Simulation summary

[PBE+U] As2 Cr1 Na1 O7 (P21) (remark: another spin order may be lower): total magnetic moment = 3.00 μB/formula unit
[r2SCAN+rVV10] Ge2 Mo1 S7 (Pc): magnetic moment = 0.00 μB per formula unit
[r2SCAN+rVV10] MnO(SeO3) (P21/m): total magnetic moment = 0.00 μB per formula unit
[r2SCAN] FePt2Ag (P4/mmm): magnetic moment = 0.00 μB per formula unit